{"compound": "EuRh2", "space_group": "Fd-3m", "system": "(111) surface, ending in Rh over Eu and, on the other side, ending in Eu over 3 Rh", "method": "r2SCAN", "mean E_surf [J m⁻²]": 1.53, "half the trace of the mean surface stress tensor (tensile positive) [N/m]": 2.5}
{"compound": "MnFe2Ge2", "space_group": "Pmma", "system": "(101) facet, Ge termination above MnFe and, on the other side, Ge termination above Fe", "method": "r2SCAN", "mean E_surf [J m⁻²]": 1.44, "half the trace of the mean surface stress tensor (tensile positive) [N/m]": 0.9}
{"compound": "V7Al45", "space_group": "C2/m", "system": "(001) surface, ending in VAl6 over Al and, on the other side, ending in Al over 2 Al and 3 Al", "method": "r2SCAN", "mean E_surf [J m⁻²]": 1.47, "half the trace of the mean surface stress tensor (tensile positive) [N/m]": 1.6}
{"compound": "V6SiSb", "space_group": "Pm-3", "system": "(110) facet, V termination above SiSb and, on the other side, V termination above 2 V", "method": "r2SCAN", "mean E_surf [J m⁻²]": 2.49, "half the trace of the mean surface stress tensor (tensile positive) [N/m]": 1.3}
{"compound": "AgCuAl2S4", "space_group": "I-42m", "system": "(001) facet, Ag (out of AgCu) termination above 2 S and, on the other side, Cu (out of AgCu) termination above 2 S", "method": "r2SCAN", "mean E_surf [J m⁻²]": 0.46, "half the trace of the mean surface stress tensor (tensile positive) [N/m]": -0.3}
{"compound": "MgIn2Sn", "space_group": "P4mm", "system": "(101) facet, Sn termination above Mg and, on the other side, In termination above In and Mg", "method": "r2SCAN", "mean E_surf [J m⁻²]": 0.44, "half the trace of the mean surface stress tensor (tensile positive) [N/m]": 0.7}
{"compound": "zirconium monosulfide", "space_group": "I41md", "system": "(001) facet, S termination above Zr and, on the other side, Zr termination above S", "method": "r2SCAN", "mean E_surf [J m⁻²]": 1.57, "half the trace of the mean surface stress tensor (tensile positive) [N/m]": 1.8}
{"compound": "Ba3MgPtO6", "space_group": "R-3c", "system": "(01-12) facet, O termination above BaMg and, on the other side, O termination above Ba", "method": "r2SCAN", "mean E_surf [J m⁻²]": 1.14, "position of filled surface states above the valence band edge [eV]": 0.19, "lowest empty surface level below the bottom of the conduction band [eV]": 1.94, "half the trace of the mean surface stress tensor (tensile positive) [N/m]": 0.0}
{"compound": "Ti3Ga2Al", "space_group": "Cmmm", "system": "(001) facet, Ga2Al termination above 3 Ti and, on the other side, 3 Ti termination above Ga2Al", "method": "r2SCAN", "mean E_surf [J m⁻²]": 2.37, "half the trace of the mean surface stress tensor (tensile positive) [N/m]": 1.0}
{"compound": "C15 Laves phase BaPd2", "space_group": "Fd-3m", "system": "(111) surface, ending in Pd over Ba and, on the other side, ending in Ba over 3 Pd", "method": "r2SCAN", "mean E_surf [J m⁻²]": 0.85, "half the trace of the mean surface stress tensor (tensile positive) [N/m]": 2.1}
{"compound": "GdAuSn", "space_group": "P63mc", "system": "(10-12) surface, ending in Au over Sn and, on the other side, ending in Sn over Gd2Au", "method": "r2SCAN", "mean E_surf [J m⁻²]": 1.07, "half the trace of the mean surface stress tensor (tensile positive) [N/m]": 1.1}
{"compound": "Ca2NiWO6", "space_group": "P21/c", "system": "(001) surface, ending in Ca2O2 over 2 O and, on the other side, ending in 2 O over NiW", "method": "r2SCAN+U", "mean E_surf [J m⁻²]": 1.38, "position of filled surface states above the valence band edge [eV]": 0.54, "half the trace of the mean surface stress tensor (tensile positive) [N/m]": 1.1}
{"compound": "ScRu3C", "space_group": "Pm-3m", "system": "(100) facet, Ru2C termination above ScRu and, on the other side, ScRu termination above Ru2C", "method": "r2SCAN", "mean E_surf [J m⁻²]": 2.49, "half the trace of the mean surface stress tensor (tensile positive) [N/m]": 2.5}
{"compound": "HoIrIn", "space_group": "P-62m", "system": "(11-21) facet, IrIn termination above Ho and, on the other side, 2 Ir termination above 2 Ho", "method": "r2SCAN", "mean E_surf [J m⁻²]": 1.22, "half the trace of the mean surface stress tensor (tensile positive) [N/m]": 1.3}
{"compound": "BaIr2GaP", "space_group": "I4mm", "system": "(101) facet, P termination above Ir and, on the other side, Ga termination above Ir", "method": "r2SCAN", "mean E_surf [J m⁻²]": 1.33, "half the trace of the mean surface stress tensor (tensile positive) [N/m]": 1.1}
{"compound": "Gd5Y3O12", "space_group": "I212121", "system": "(111) facet, 3 O termination above 3 O and 3 O", "method": "r2SCAN", "mean E_surf [J m⁻²]": 1.01, "position of filled surface states above the valence band edge [eV]": 0.45, "lowest empty surface level below the bottom of the conduction band [eV]": 0.35, "half the trace of the mean surface stress tensor (tensile positive) [N/m]": 0.7}